Computed values

When free carriers (electrons) in Ca(AsF₆)₂ [P4̄m2] is calculated with HSE06 + SOC, the Seebeck coefficient at 300 K and a carrier concentration of 1e+18 cm⁻³ is -462 uV/K, the Seebeck coefficient at 300 K and a carrier concentration of 1e+19 cm⁻³ is -267 uV/K, the Seebeck coefficient at 300 K and a carrier concentration of 1e+20 cm⁻³ is -102 uV/K and the Seebeck coefficient at 300 K and a carrier concentration of 1e+21 cm⁻³ is -24 uV/K. We ran r2SCAN meta-GGA on KCu₂NbS₄ [Ama2] and found that its phonon free energy Fph(50 K) is 36 meV atom⁻¹, its phonon free energy Fph(100 K) is 31 meV atom⁻¹, its phonon free energy Fph(200 K) is 11 meV atom⁻¹, its phonon free energy Fph(298 K) is -19 meV atom⁻¹, its phonon free energy Fph(600 K) is -153 meV atom⁻¹ and its phonon free energy Fph(1000 K) is -390 meV atom⁻¹. When LiCm(CO₃)₂ [C2/c] is calculated with r2SCAN shifted to the HSE06 gap, the direct absorption onset at α = 1 μm⁻¹ is 6.80 eV, the theoretical onset–gap separation (E_onset − E_gap) is 0.59 eV, the direct absorption onset at α = 10 μm⁻¹ is 7.14 eV, the 589 nm absorption coefficient due to k-conserving transitions is 0.00 per μm and the theoretical maximum power conversion efficiency of a 0.5 μm thick solar cell from direct absorption is 0.0 %. We ran r2SCAN meta-GGA on Hf₂V₃Rh [R3̄m] and found that its formation energy is -0.4 eV per atom.